[r²SCAN with spin–orbit coupling] Zn4Te3Se (P-43m): thermoelectric power of the undoped crystal at 900 K with density-of-states scattering = -724 μV/K
[r²SCAN with spin–orbit coupling] tetragonal Cu2ZnSiSe4 (I-4, #82) (remark: The undoped crystal's own electrons and holes change the coefficient by 10 μV/K or more up to 10¹⁸ per cm³ at 900 K, and the second set's often at heavier doping and lower temperature too. Those values hang on the gap, and on giving electrons and holes the same relaxation time. r2SCAN usually makes a gap too narrow. HSE06 gives these bands a gap of 1.87 eV): thermoelectric power of the undoped crystal at 600 K with density-of-states scattering = -898 μV/K, thermoelectric power of the undoped crystal at 900 K with density-of-states scattering = -578 μV/K
[HSE06 with spin–orbit coupling] CaAuBi (F-43m): thermoelectric power of the undoped crystal at 300 K with density-of-states scattering = -18 μV/K, thermoelectric power of the undoped crystal at 600 K with density-of-states scattering = -8 μV/K, thermoelectric power of the undoped crystal at 900 K with density-of-states scattering = -3 μV/K
[r²SCAN with spin–orbit coupling] rhombohedral Sc3InS6 (R3, #146): thermoelectric power of the undoped crystal at 900 K with density-of-states scattering = 117 μV/K
[HSE06 with spin–orbit coupling] hexagonal SrZnSn (P6_3/mmc, #194): thermoelectric power of the undoped crystal at 300 K with density-of-states scattering = 102 μV/K, thermoelectric power of the undoped crystal at 600 K with density-of-states scattering = 72 μV/K, thermoelectric power of the undoped crystal at 900 K with density-of-states scattering = 60 μV/K
[r²SCAN with spin–orbit coupling] HgZn3S4 (P-43m): thermoelectric power of the undoped crystal at 900 K with density-of-states scattering = -932 μV/K
[r²SCAN with spin–orbit coupling] tetragonal Al2GeO (I-42d, #122) (remark: The undoped crystal's own electrons and holes change the coefficient by 10 μV/K or more up to 10²⁰ per cm³ at 300 K, up to 10²¹ at 600 K and up to 10²¹ at 900 K, and the second set's often at heavier doping and lower temperature too. Those values hang on the overlap, and on giving electrons and holes the same relaxation time. r2SCAN can close a real gap. HSE06 gives these bands no gap): thermoelectric power of the undoped crystal at 300 K with density-of-states scattering = -6 μV/K, thermoelectric power of the undoped crystal at 600 K with density-of-states scattering = -17 μV/K, thermoelectric power of the undoped crystal at 900 K with density-of-states scattering = -19 μV/K
[HSE06 with spin–orbit coupling] orthorhombic HfGeTe4 (Cmc2_1, #36): thermoelectric power of the undoped crystal at 300 K with density-of-states scattering = 519 μV/K, thermoelectric power of the undoped crystal at 600 K with density-of-states scattering = 311 μV/K, thermoelectric power of the undoped crystal at 900 K with density-of-states scattering = 216 μV/K
[r²SCAN with spin–orbit coupling] Fe2P-type Pt2Ge (P-62m, #189) (remark: The undoped crystal's own electrons and holes change the coefficient by 10 μV/K or more up to 10²¹ per cm³ at 300 K, up to 10²¹ at 600 K and up to 10²¹ at 900 K, and the second set's often at heavier doping and lower temperature too. Those values hang on the overlap, and on giving electrons and holes the same relaxation time. HSE06 gives these bands no gap): thermoelectric power of the undoped crystal at 300 K with density-of-states scattering = -6 μV/K, thermoelectric power of the undoped crystal at 600 K with density-of-states scattering = -11 μV/K, thermoelectric power of the undoped crystal at 900 K with density-of-states scattering = -16 μV/K
[HSE06 with spin–orbit coupling] cubic PbSn3Te4 (Pm-3m, #221): thermoelectric power of the undoped crystal at 300 K with density-of-states scattering = 32 μV/K, thermoelectric power of the undoped crystal at 600 K with density-of-states scattering = 16 μV/K, thermoelectric power of the undoped crystal at 900 K with density-of-states scattering = 16 μV/K
[r²SCAN with spin–orbit coupling] spinel ZnSc2Se4 (remark: The undoped crystal's own electrons and holes change the coefficient by 10 μV/K or more up to 10¹⁸ per cm³ at 600 K and up to 10¹⁹ at 900 K, and the second set's often at heavier doping and lower temperature too. Those values, of which some even have their sign reversed, hang on the gap, and on giving electrons and holes the same relaxation time. r2SCAN usually makes a gap too narrow. HSE06 gives these bands a gap of 0.85 eV): thermoelectric power of the undoped crystal at 300 K with density-of-states scattering = -603 μV/K, thermoelectric power of the undoped crystal at 600 K with density-of-states scattering = -324 μV/K, thermoelectric power of the undoped crystal at 900 K with density-of-states scattering = -230 μV/K
[HSE06 with spin–orbit coupling] orthorhombic ordered InAs0.75P0.25 (Pmm2, #25): thermoelectric power of the undoped crystal at 600 K with density-of-states scattering = -470 μV/K, thermoelectric power of the undoped crystal at 900 K with density-of-states scattering = -299 μV/K
[r²SCAN with spin–orbit coupling] triclinic InPSe3S (P1, #1): thermoelectric power of the undoped crystal at 900 K with density-of-states scattering = -526 μV/K
[r²SCAN with spin–orbit coupling] orthorhombic Ba3P4 (Fdd2, #43) (remark: The undoped crystal's own electrons and holes change the coefficient by 10 μV/K or more up to 10¹⁸ per cm³ at 600 K and up to 10¹⁹ at 900 K, and the second set's often at heavier doping and lower temperature too. Those values, of which some even have their sign reversed, hang on the gap, and on giving electrons and holes the same relaxation time. r2SCAN usually makes a gap too narrow. HSE06 gives these bands a gap of 1.09 eV): thermoelectric power of the undoped crystal at 300 K with density-of-states scattering = -137 μV/K, thermoelectric power of the undoped crystal at 600 K with density-of-states scattering = -153 μV/K, thermoelectric power of the undoped crystal at 900 K with density-of-states scattering = -194 μV/K
[HSE06 with spin–orbit coupling] tetragonal Ag2HgSiSe4 (I-42m, #121): thermoelectric power of the undoped crystal at 600 K with density-of-states scattering = -749 μV/K, thermoelectric power of the undoped crystal at 900 K with density-of-states scattering = -482 μV/K
[r²SCAN with spin–orbit coupling] monoclinic In4SiS4 (Cc, #9) (remark: The undoped crystal's own electrons and holes change the coefficient by 10 μV/K or more up to 10¹⁸ per cm³ at 900 K, and the second set's often at heavier doping and lower temperature too. Those values hang on the gap, and on giving electrons and holes the same relaxation time. r2SCAN usually makes a gap too narrow. HSE06 gives these bands a gap of 1.18 eV): thermoelectric power of the undoped crystal at 600 K with density-of-states scattering = 159 μV/K, thermoelectric power of the undoped crystal at 900 K with density-of-states scattering = 116 μV/K
[HSE06 with spin–orbit coupling] monoclinic ordered Ge0.4375Si0.5625 (Pm, #6): thermoelectric power of the undoped crystal at 600 K with density-of-states scattering = 199 μV/K, thermoelectric power of the undoped crystal at 900 K with density-of-states scattering = 137 μV/K
[r²SCAN with spin–orbit coupling] monoclinic As5Te7I (Cm, #8) (remark: The undoped crystal's own electrons and holes change the coefficient by 10 μV/K or more up to 10¹⁹ per cm³ at 600 K and up to 10²⁰ at 900 K, and the second set's often at heavier doping and lower temperature too. Those values, of which some even have their sign reversed, hang on the gap, and on giving electrons and holes the same relaxation time. r2SCAN usually makes a gap too narrow. HSE06 gives these bands a gap of 0.57 eV): thermoelectric power of the undoped crystal at 300 K with density-of-states scattering = -467 μV/K, thermoelectric power of the undoped crystal at 600 K with density-of-states scattering = -291 μV/K, thermoelectric power of the undoped crystal at 900 K with density-of-states scattering = -208 μV/K
[r²SCAN with spin–orbit coupling] hexagonal CaGa2P2 (P6_3/mmc, #194) (remark: The undoped crystal's own electrons and holes change the coefficient by 10 μV/K or more up to 10¹⁸ per cm³ at 600 K and up to 10¹⁹ at 900 K, and the second set's often at heavier doping and lower temperature too. Those values hang on the gap, and on giving electrons and holes the same relaxation time. r2SCAN usually makes a gap too narrow. HSE06 gives these bands a gap of 0.76 eV): thermoelectric power of the undoped crystal at 300 K with density-of-states scattering = 730 μV/K, thermoelectric power of the undoped crystal at 600 K with density-of-states scattering = 373 μV/K, thermoelectric power of the undoped crystal at 900 K with density-of-states scattering = 253 μV/K
[r²SCAN with spin–orbit coupling] tetragonal In2GeSe (I-42d, #122) (remark: The undoped crystal's own electrons and holes change the coefficient by 10 μV/K or more up to 10¹⁸ per cm³ at 300 K, up to 10¹⁹ at 600 K and up to 10²⁰ at 900 K, and the second set's often at heavier doping and lower temperature too. Those values, of which some even have their sign reversed, hang on the gap, and on giving electrons and holes the same relaxation time. r2SCAN usually makes a gap too narrow. HSE06 gives these bands a gap of 0.43 eV): thermoelectric power of the undoped crystal at 300 K with density-of-states scattering = -174 μV/K, thermoelectric power of the undoped crystal at 600 K with density-of-states scattering = -68 μV/K, thermoelectric power of the undoped crystal at 900 K with density-of-states scattering = -44 μV/K
[r²SCAN with spin–orbit coupling] monoclinic C7H6CuIN4 (C2, #5) (remark: The undoped crystal's own electrons and holes change the coefficient by 10 μV/K or more up to 10¹⁸ per cm³ at 900 K, and the second set's often at heavier doping and lower temperature too. Those values hang on the gap, and on giving electrons and holes the same relaxation time. r2SCAN usually makes a gap too narrow. HSE06 gives these bands a gap of 2.79 eV; The holes are so heavy that they may hop rather than move in bands, which the calculation assumes): thermoelectric power of the undoped crystal at 900 K with density-of-states scattering = -337 μV/K
[r²SCAN with spin–orbit coupling] tetragonal Bi2O2S (I4/mmm, #139) (remark: The undoped crystal's own electrons and holes change the coefficient by 10 μV/K or more up to 10¹⁹ per cm³ at 900 K, and the second set's often at heavier doping and lower temperature too. Those values hang on the gap, and on giving electrons and holes the same relaxation time. r2SCAN usually makes a gap too narrow. HSE06 gives these bands a gap of 1.27 eV): thermoelectric power of the undoped crystal at 600 K with density-of-states scattering = -698 μV/K, thermoelectric power of the undoped crystal at 900 K with density-of-states scattering = -441 μV/K
[HSE06 with spin–orbit coupling] monoclinic ordered HfSe1.5S1.5 (Pm, #6): thermoelectric power of the undoped crystal at 600 K with density-of-states scattering = 558 μV/K, thermoelectric power of the undoped crystal at 900 K with density-of-states scattering = 336 μV/K
[HSE06 with spin–orbit coupling] monoclinic BiP5 (P2_1/m, #11): thermoelectric power of the undoped crystal at 300 K with density-of-states scattering = 16 μV/K, thermoelectric power of the undoped crystal at 600 K with density-of-states scattering = 33 μV/K, thermoelectric power of the undoped crystal at 900 K with density-of-states scattering = 48 μV/K